DFT results

1. Tl3ScCl6 (Fm-3m, No. 225): HSE06 calculated smallest valence-to-conduction band separation at the same k-point 3.90 eV
2. Ba2SrN3H3 (I4mm, No. 107): HSE06 calculated smallest valence-to-conduction band separation at the same k-point 2.75 eV
3. Ag2BiTeI3 (Cm, No. 8): HSE06 calculated smallest valence-to-conduction band separation at the same k-point 1.78 eV
4. AlSCl (Iba2, No. 45): HSE06 calculated smallest valence-to-conduction band separation at the same k-point 5.68 eV
5. PbBiSbTe4 (R3m): HSE06 calculated smallest valence-to-conduction band separation at the same k-point 0.91 eV
6. Cs2TiS4 (C2/c): HSE06 calculated smallest valence-to-conduction band separation at the same k-point 2.30 eV
7. Hf2TiN4 (Fd-3m, No. 227): HSE06 calculated smallest valence-to-conduction band separation at the same k-point 1.75 eV
8. Cs2NaTlW2O8 (P-3m1, No. 164): HSE06 calculated smallest valence-to-conduction band separation at the same k-point 6.09 eV, volumetric mass density 5.70 g/cm^3, energy relative to the most stable decomposition products 30 meV/atom
9. AgBrF5 (P4/m, No. 83): r2SCAN+rVV10 calculated smallest valence-to-conduction band separation at the same k-point 0.64 eV
10. LiLaCdSb2 (P3m1, No. 156): r²SCAN calculated smallest valence-to-conduction band separation at the same k-point 1.21 eV
11. wurtzite manganese monoxide: PBE0 calculated smallest valence-to-conduction band separation at the same k-point 2.72 eV, volumetric mass density 4.47 g/cm^3 [experiment: MnO (Fm-3m): density 5.39 g/cm³ (single crystal, 298 K)]
12. MgZn(CN2)2 (C2/m): HSE06 calculated smallest valence-to-conduction band separation at the same k-point 4.40 eV, energy relative to the most stable decomposition products 42 meV/atom
13. monoclinic strontium dicarbide: HSE06 calculated smallest valence-to-conduction band separation at the same k-point 3.82 eV, volumetric mass density 3.21 g/cm^3, energy relative to the most stable decomposition products 16 meV/atom [experiment: SrC2 (I4/mmm): density 3.19 g/cm³ (pycnometry)]
14. BaCuAs (P63/mmc): r2SCANh calculated smallest valence-to-conduction band separation at the same k-point 0.96 eV, volumetric mass density 6.08 g/cm^3
15. K2PdTe (Cmcm, No. 63): r²SCAN calculated smallest valence-to-conduction band separation at the same k-point 1.08 eV
16. thallium hafnium bromide (P4/mnc, No. 128): HSE06 calculated smallest valence-to-conduction band separation at the same k-point 4.15 eV